C4Ta3Ti (Pm-3m)
functional: the RPA on formation and cohesion (on r2SCAN's orbitals)
remark: from hcp Ti
RPA formation energy: -0.823 eV/atom